Reported measurements

By experiment, one obtains for Zn52Mg32Ga16 (icosahedral quasicrystal (Bergman-type)) a Sommerfeld coefficient of 0.22 ×10⁻⁴ k_B/K per atom.